Task: estimate the DFT-r2SCAN result for LaAuGe in No. 186 (+1.6% axial strain along [0001] at fixed cross-section).
Answer: energy relative to the unstrained structure 1.810 meV per atom and stress along the uniaxial loading direction (positive for tension) 1.339 GPa

Q: What does PET-MAD-S 1.6 (machine-learned potential) give for GeSiN2O in Cm (-1.5% biaxial strain in the (100) plane)?
A: The energy relative to the unstrained structure is 5.653 meV per atom and the avg. in-plane stress (+ = tension) is -4.763 GPa.

Q: What does MEAM (force field) give for V in Im-3m (+1% uniaxial strain along [001])?
A: The energy relative to the unstrained structure is 0.644 meV per atom and the stress along the uniaxial loading direction (positive for tension) is 1.475 GPa.

Task: estimate the PET-OMat-S (machine-learned potential) result for WCrO4 in P-421m (+3% biaxial strain in the (110) plane, other dimensions held) (remark: doubtful: it relaxed to a cell whose proportions differ from the given one's by over 8%).
Answer: energy relative to the unstrained structure 31.72 meV per atom and avg. in-plane stress (+ = tension) 13.94 GPa

Task: estimate the SevenNet-0+D3(BJ) (machine-learned potential) result for NaCl (biaxial ε∥ = +1.5%, (001) plane).
Answer: energy relative to the unstrained structure 2.004 meV per atom and avg. in-plane stress (+ = tension) 0.949 GPa

Task: estimate the DFT-r2SCAN result for fluorite CaF2 (ε_[001] = +1%, uniaxial).
Answer: energy relative to the unstrained structure 0.157 meV per atom and stress along the uniaxial loading direction (positive for tension) 1.499 GPa

Q: What does PET-OMat-S (machine-learned potential) give for Cu6GaPb in No. 25 (ε_[100] = -1%, uniaxial)?
A: The energy relative to the unstrained structure is 0.455 meV per atom and the stress along the uniaxial loading direction (positive for tension) is -1.002 GPa.

Task: estimate the MEAM (force field) result for 3C-SiC (biaxial ε∥ = +3%, (110) plane).
Answer: energy relative to the unstrained structure 25.55 meV per atom and avg. in-plane stress (+ = tension) 12.84 GPa

Task: estimate the PET-OMat-S (machine-learned potential) result for rhombohedral LaAlO3 in No. 167 (biaxial ε∥ = -0.5%, (0001) plane).
Answer: energy relative to the unstrained structure 0.720 meV per atom and avg. in-plane stress (+ = tension) -2.093 GPa

Task: estimate the DFT-PBEsol result for InAlPAs in P3m1 (+2.4% biaxial strain in the (0001) plane).
Answer: energy relative to the unstrained structure 12.36 meV per atom and avg. in-plane stress (+ = tension) 3.327 GPa

Task: estimate the DFT-PBEsol result for zinc-blende GaAs in F-43m (-1.2% uniaxial strain along [110]).
Answer: energy relative to the unstrained structure 1.161 meV per atom and stress along the uniaxial loading direction (positive for tension) -1.355 GPa

Q: What does DFT-r2SCAN give for 2H-ZnS (biaxial ε∥ = +1.5%, (0001) plane)?
A: The energy relative to the unstrained structure is 4.330 meV per atom and the avg. in-plane stress (+ = tension) is 2.430 GPa.